{"compound": "Ti-Mo-Al compound TiMo2Al2", "space_group": "P4/mbm, no. 127", "system": "-3.6% (110) biaxial strain", "method": "PET-OMat-S (machine-learned potential)", "energy relative to the unstrained cell [meV/atom]": 46.21, "mean in-plane stress, positive in tension [GPa]": -13.74}
{"compound": "Ni-Cu-Sn compound Ni4Cu5Sn3", "space_group": "P3m1, no. 156", "system": "+0.5% (11-20) biaxial strain", "method": "PET-OMat-S (machine-learned potential)", "energy relative to the unstrained cell [meV/atom]": 0.425, "mean in-plane stress, positive in tension [GPa]": 1.012}
{"compound": "Ga2AlNP2", "space_group": "P3m1, no. 156", "system": "biaxially strained by +3% in the (0001) plane, cell otherwise fixed", "method": "TM", "remark": "doubtful: the result may have an error that comes from the set-up or the analysis", "energy relative to the unstrained cell [meV/atom]": 24.06}
{"compound": "Al3PAsSb", "space_group": "P3m1, no. 156", "system": "+2.4% (11-20) biaxial strain", "method": "r2SCAN meta-GGA", "energy relative to the unstrained cell [meV/atom]": 12.91, "mean in-plane stress, positive in tension [GPa]": 3.490}
{"compound": "barium iridium oxide Ba2IrO4", "space_group": "I4/mmm, no. 139", "system": "+1.2% shear deformation between [100] and [001]", "method": "PET-OMat-S (machine-learned potential)", "energy relative to the unstrained cell [meV/atom]": 0.300, "shear stress [GPa]": 0.517}
{"compound": "w-boron nitride", "space_group": "P6_3mc, no. 186", "system": "under uniaxial strain of -4.5% in the [11-20] direction, other dimensions fixed", "method": "DFT (PBEsol)", "energy relative to the unstrained cell [meV/atom]": 39.30, "uniaxial stress, positive in tension [GPa]": -49.24}
{"compound": "TmBi2O4Br", "space_group": "P4/mmm, no. 123", "system": "+0.75% (001) biaxial strain", "method": "MACE-MPA-0 (machine-learned potential)", "energy relative to the unstrained cell [meV/atom]": 1.348, "mean in-plane stress, positive in tension [GPa]": 1.630}
{"compound": "NaSr2LaSe4", "space_group": "P2/m", "system": "-1.5% biaxial strain in the (001) plane", "method": "MS1", "energy relative to the unstrained cell [meV/atom]": 3.659, "mean in-plane stress, positive in tension [GPa]": -1.205}
{"compound": "TiSiC2", "space_group": "P-4m2, no. 115", "system": "under uniaxial strain of +2% in the [001] direction, other dimensions fixed", "method": "DFT (PBEsol)", "energy relative to the unstrained cell [meV/atom]": 4.261, "uniaxial stress, positive in tension [GPa]": 6.095}
{"compound": "sodium magnesium aluminum sulfide NaMg2AlS4", "space_group": "I-42m, no. 121", "system": "biaxially strained by +2.4% in the (100) plane, cell otherwise fixed", "method": "r2SCAN+D3(BJ)", "energy relative to the unstrained cell [meV/atom]": 8.812, "mean in-plane stress, positive in tension [GPa]": 2.525}
{"compound": "RuIn3", "space_group": "P42/mnm", "system": "+1% uniaxial strain along [100]", "method": "DFT (PBEsol)", "energy relative to the unstrained cell [meV/atom]": 0.834, "uniaxial stress, positive in tension [GPa]": 1.213}
{"compound": "TaSiGe", "space_group": "P3112", "system": "-0.8% uniaxial strain along [0001]", "method": "PET-OMAD-S (machine-learned potential)", "energy relative to the unstrained cell [meV/atom]": 0.975, "uniaxial stress, positive in tension [GPa]": -2.611}